formula, symmetry, case, theory, result, measured
GeSi2O6, C2, "(001) biaxial strain, ε = -1.6%", PET-OMAD-S (machine-learned potential), energy difference ΔE with respect to the unstrained lattice 1.611 meV/atom; avg. in-plane stress (+ = tension) -1.242 GPa, -
K2PdPt3O6, R-3m, -, HSE06 hybrid DFT, calculated minimum direct energy gap 1.13 eV, -
AlIrAgCu, P3m1, lattice parameters set to RuIrAgCu values, GGA-PBEsol, "density of electronic states g(E) within roughly 0.2 eV on either side of the Fermi level 0.444 states/eV per atom; ⟨v_F⟩ 5.894 10⁵ m/s; directionally averaged bare plasma frequency 6.208 eV; ħω_p,ab 6.294 eV; Drude plasma energy ħω_p along the c axis 6.030 eV; ⟨ρλ⟩ (orientational average) 9.712 10⁻¹⁶ Ω m²", -
ZrVC2, P4/mmm, -, GGA-PBEsol, Debye temperature from elastic constants 796.6 K, -
Cs4IrO4, C2/m, -, r2SCAN meta-GGA, formation energy -1.34 eV/atom, -
Mn2TlSbTe, Cmcm, -, r2SCAN meta-GGA, theoretical density 6.57 g/cc; formation energy with respect to competing phases 10 meV/atom; atomization energy per atom 3.01 eV/atom, -
Na2NiF4, P21/c, -, r2SCAN meta-GGA, theoretical density 3.46 g/cc; formation energy with respect to competing phases 19 meV/atom; atomization energy per atom 4.14 eV/atom, -
Mn2VO4, Cmc21, -, r2SCAN meta-GGA, maximum atomic magnetic moment μ_max 4.12 μB; magnetization 0.00 T; min(E_non-FM) − E_FM -46 meV per magnetic atom, -
LaAc3Ni2Pd2, Pmm2, -, GGA-PBEsol, theoretical density 9.53 g/cc; DOS at the Fermi level 0.71 per eV per atom, -
MgHg2, I4/mmm, -, anisotropic Eliashberg theory in PBEsol, critical temperature within the anisotropic Migdal–Eliashberg formalism 0.4 K, superconducting temperature 4 K (tI6 (MoSi2))
KRhTe2, R-3m, -, r2SCAN meta-GGA, calculated minimum direct energy gap 0.97 eV, -
Al2AsSb, Pmn21, -, GGA-PBE, hole effective mass (harmonic mean over directions) 0.336 m0, -
CsRbNb2Cl6, Fm-3m, -, r²SCAN+rVV10, maximum atomic magnetic moment μ_max 1.76 μB; magnetization 0.00 T; min(E_non-FM) − E_FM -230 meV per magnetic atom, -
Na2Tl2OBr2, I4/mmm, -, r²SCAN+rVV10, minimum optical vibrational frequency 37 1/cm; maximum phonon frequency ω_max at Γ (with NAC) 421 1/cm; vibrational frequency of sodium moving in phase with its own copies 188 1/cm, -
Si2O(SO4)3, P63/m, -, r2SCAN meta-GGA, theoretical density 2.13 g/cc; atomization energy per atom 4.80 eV/atom, -
NaLiUO4, Pmc21, -, HSE06 hybrid DFT, calculated VBM–CBM gap 3.92 eV, -